formula, symmetry, functional, result
MgZnTi2O6, #146, r2SCAN meta-GGA, powder SHG coefficient 2.33 pm/V; largest nonlinear optical coefficient d with fundamental and second harmonic polarised in the same direction 3.18 pm/V; Miller's ratio 0.041 pm/V
LGS, #143, r2SCAN meta-GGA, powder SHG coefficient 1.56 pm/V; largest nonlinear optical coefficient d with fundamental and second harmonic polarised in the same direction 2.23 pm/V; Miller's ratio 0.078 pm/V
AuScS2, #160, r2SCAN meta-GGA, powder SHG coefficient 30.4 pm/V; largest nonlinear optical coefficient d with fundamental and second harmonic polarised in the same direction 41.2 pm/V; Miller's ratio 0.043 pm/V
HgCd7Te8, #216, r2SCAN meta-GGA, powder SHG coefficient 86.0 pm/V; largest nonlinear optical coefficient d with fundamental and second harmonic polarised in the same direction 118 pm/V; refractive index n 2.849; Miller's ratio 0.238 pm/V